Computed values

cubic AgBr(100)/cubic BaZrO3(100) was studied in r2SCAN+rVV10 with HSE06 band edges, where its VBO (film relative to the substrate) equals 1.92 eV and its CBO (film relative to the substrate) equals -0.819 eV.

hexagonal Li3As(0001)/cubic Tl2PtCl6(111) was studied in r2SCAN+rVV10 with HSE06 band edges, where its VBO (film relative to the substrate) equals 1.63 eV and its CBO (film relative to the substrate) equals 0.153 eV.

Fm-3m NaF(100) on R-3 ZnPdF6(12-32) was studied in r2SCAN+rVV10 with HSE06 band edges, where its VBO (film relative to the substrate) equals 0.741 eV and its CBO (film relative to the substrate) equals 5.68 eV.

Within r2SCAN+rVV10 with HSE06 band edges, chalcopyrite AgGaTe2(101)/monoclinic V2O5(001) is found to have a VBO (film relative to the substrate) of 2.55 eV and a CBO (film relative to the substrate) of 0.774 eV.